formula & symmetry & theory & polarization-averaged long-wavelength refractive index \\
\hline
SnSiS2Se2 & C2, monoclinic & DFT (PBEsol) & 2.599 \\